First-principles data

Crystal & Space group & Method & Result \\
\hline
In$_{3}$AlN$_{2}$Sb$_{2}$ & Pmm2 & PET-OMAD-S (machine-learned potential) & volume of the unit cell 174.7 Å³; number of atoms in the cell 8 \\
Pr$_{2}$InSb$_{4}$ & P$\bar{4}$m2 & PBEsol & conventional cell volume (7 atoms) 204.5 Å³ \\
NaCl-type BaSe & - & PET-MAD-S 1.6+D3(BJ) (machine-learned potential) & unit cell volume (8 atoms) 287.7 Å³ \\
Nb$_{2}$S$_{3}$ & P2$_{1}$/m & PET-MAD-S 1.6 (machine-learned potential) & unit-cell volume 182.2 Å³; number of formula units Z 2; volume per atom 18.21 Å³ \\
Sr$_{3}$Zn$_{4}$ & Immm & PET-OMAD-S (machine-learned potential) & cell volume 387.7 Å³; number of formula units Z 2; volume per atom 27.69 Å³ \\
InVO$_{4}$ & P2$_{1}$/c & r²SCAN & conventional cell volume 271.9 Å³; number of atoms in the cell 24 \\
TiIr4Al3 & I4/mmm & PBEsol & conventional cell volume (Z = 2) 220.1 Å³; volume per atom 13.76 Å³ \\
MgHg$_{7}$S$_{6}$Se$_{2}$ & P3m1 & PBEsol & unit cell volume (16 atoms) 415.2 Å³; volume per atom 25.95 Å³ \\
AgCu4NiSn2 & Pmm2 & MACE-MPA-0 (machine-learned potential) & volume of the conventional unit cell 119.9 Å³; number of atoms in the cell 8; volume per atom 14.99 Å³ \\
Ru$_{3}$Ir & P6$_{3}$/mmc & r²SCAN & unit-cell volume (8 atoms) 109.2 Å³ \\
V2NiSi & P4/mmm & r²SCAN & unit cell volume 48.07 Å³; number of formula units Z 1 \\
YCo & Cmcm & WC & unit cell volume 153.6 Å³; number of atoms in the cell 8 \\
Rb2FeF4 & I4/mmm & HSE06 & unit cell volume 248.1 Å³; number of atoms in the cell 14 \\
SrCa$_{3}$Mg$_{8}$ & R3m & r²SCAN & unit-cell volume (hexagonal axes) 1048 Å³; number of formula units Z 3 \\
Ti$_{3}$Pd$_{5}$ & P4/mmm & PBEsol & unit cell volume 120.3 Å³; number of atoms in the cell 8 \\
BaSeO$_{3}$ & P2$_{1}$/m & r²SCAN & unit cell volume (10 atoms) 174.9 Å³ \\
Y2Cu2In & P4/mbm & PET-OMat-S (machine-learned potential) & unit-cell volume (Z = 2) 212.4 Å³ \\
In$_{2}$Ga$_{2}$P$_{3}$As & R3m & GFN1-xTB (tight binding) & cell volume (hexagonal axes) 586.1 Å³; number of formula units Z 3 \\
NiZn$_{3}$ & I4/mmm & r²SCAN & cell volume (Z = 2) 100.6 Å³ \\
ScIn$_{3}$N$_{4}$ & P$\bar{4}$3m & AM05 & conventional cell volume 123.6 Å³; number of formula units Z 1 \\
Co2AgSi2 & P4/mbm & r²SCAN & unit cell volume 119.3 Å³; number of atoms in the cell 10 \\
FeTa2S6 & Cm & r²SCAN & conventional cell volume 347.9 Å³; number of atoms in the cell 18 \\
Ag$_{2}$S$_{3}$ & Fdd2 & r²SCAN & unit cell volume 944.0 Å³; number of atoms in the cell 40 \\
KTaS$_{5}$ & P2$_{1}$/c & r²SCAN & unit-cell volume (56 atoms) 1339 Å³ \\